NaTaWS4 (Pmmn); r²SCAN; cell volume: 548.5 Å³; number of atoms in the cell: 28
orthorhombic TaO$_2$F (Imma, no. 74); r²SCAN; conventional cell volume: 242.7 Å³; number of atoms in the cell: 16
trigonal intermetallic CdMg$_2$Bi$_2$ (P$\bar{3}$m1, no. 164); GGA-PBE; conventional cell volume: 149.6 Å³; number of formula units Z: 1
rhombohedral intermetallic Co$_3$Sn$_2$ (R$\bar{3}$m, no. 166); GGA-PBE (remark: doubtful); unit cell volume (hexagonal axes): 469.0 Å³; number of atoms in the cell: 30
Dy4GaS2 (Cmcm); r²SCAN; unit cell volume (Z = 4): 665.6 Å³
monoclinic intermetallic Ni$_3$Zn$_4$ (C2/m, no. 12); MACE-MPA-0 (machine-learned potential); cell volume (Z = 2): 203.9 Å³
orthorhombic ruthenium iodide (RuI$_3$) (Pmmn, no. 59); r2SCAN+rVV10; cell volume V: 529.0 Å³; number of formula units Z: 4; volume per atom: 33.06 Å³
trigonal scandium titanium nitride (Sc$_3$Ti$_6$N$_8$) (P$\bar{3}$1m, no. 162); r²SCAN; unit-cell volume: 180.9 Å³; number of formula units Z: 1
rhombohedral SbI$_3$; r2SCAN+D4; unit cell volume (hexagonal axes): 1014 Å³; number of formula units Z: 6
LiZr4TiGe4 (P4/m); SevenNet-l3i5 (machine-learned potential); volume of the conventional unit cell (10 atoms): 188.4 Å³
monoclinic ZrS$_2$Br$_2$ (C2/m, no. 12); r2SCAN+D3(BJ); unit cell volume: 527.8 Å³; number of atoms in the cell: 20
Mg2Hg2S3Te (R3m); r²SCAN; unit cell volume (hexagonal axes): 645.6 Å³; number of formula units Z: 3; volume per atom: 26.90 Å³
triclinic Sn$_3$Ge$_3$Si$_6$N$_{16}$ (P1, no. 1); PET-OMat-S+D3(BJ) (machine-learned potential); conventional cell volume (28 atoms): 345.8 Å³; volume per atom: 12.35 Å³
SnZnO2 (P-4m2); PET-OMat-S (machine-learned potential); cell volume V: 63.61 Å³; number of formula units Z: 1
trigonal indium gold antimonide (InAuSb$_2$) (P3m1, no. 156); SCAN; volume of the conventional unit cell: 123.1 Å³; number of formula units Z: 1; volume per atom: 30.78 Å³
SrN6 (Fddd); r2SCAN+D3(BJ); unit-cell volume: 822.6 Å³; number of atoms in the cell: 56
rhombohedral yttrium scandium oxide (YScO$_2$) (R$\bar{3}$m, no. 166); MACE-MPA-0 (machine-learned potential); volume of the unit cell (hexagonal axes, Z = 3): 207.7 Å³
rhombohedral calcium aluminum zirconium oxide (CaAl$_2$ZrO$_6$) (R32, no. 155); GGA-PBE; unit-cell volume (hexagonal axes): 303.6 Å³; number of formula units Z: 3
double perovskite Sr$_2$AlSbO$_6$; PET-OMAD-S (machine-learned potential); unit cell volume (Z = 4): 469.6 Å³
RuCoNi2Si8 (Cm); GGA-PBE; volume of the conventional unit cell: 326.9 Å³; number of formula units Z: 2
orthorhombic MgGeN$_2$; r²SCAN; conventional cell volume (Z = 4): 187.8 Å³
cubic GeS (P2$_1$3, no. 198); BLYP; unit cell volume (8 atoms): 211.1 Å³; volume per atom: 26.38 Å³
tetragonal AgBGeO$_4$ (I$\bar{4}$, no. 82); TPSS; unit cell volume: 165.5 Å³; number of formula units Z: 2
pyrite FeS$_2$ (Pa$\bar{3}$, no. 205); PBE+D3; volume of the unit cell: 152.9 Å³; number of atoms in the cell: 12; volume per atom: 12.74 Å³
In6P4AsSb (P3m1); HISS; volume of the conventional unit cell: 324.1 Å³; number of formula units Z: 1; volume per atom: 27.01 Å³
tetragonal magnesium silver germanide (Mg$_5$Ag$_4$Ge) (P4/mmm, no. 123); r²SCAN; unit cell volume: 182.0 Å³; number of formula units Z: 1; volume per atom: 18.20 Å³
triclinic strontium molybdenum oxide (SrMoO$_3$) (P$\bar{1}$, no. 2); r2SCAN+U; unit cell volume (10 atoms): 128.5 Å³
trigonal WMo$_3$S$_2$Se$_6$ (P3m1, no. 156); rVV10; unit-cell volume: 247.4 Å³; number of formula units Z: 1
Pt5ZnP (P4/mmm); r²SCAN; volume of the unit cell (Z = 1): 104.9 Å³
CuAu-ordered Ga$_2$PAs (P$\bar{4}$m2, no. 115); GFN1-xTB (tight binding); unit cell volume: 92.70 Å³; number of atoms in the cell: 4
monoclinic SrSiO$_3$ (Cm, no. 8); GGA-PBE; unit-cell volume: 458.7 Å³; number of atoms in the cell: 30
K2LaO6At (Fm-3m); HSE; volume of the unit cell (Z = 4): 647.0 Å³; volume per atom: 16.18 Å³